{"compound": "CoGaSn", "space_group": "F-43m", "system": "interstitial Se", "method": "r2SCAN", "change in total cell magnetisation on addition of one selenium atom [μB]": 0.41}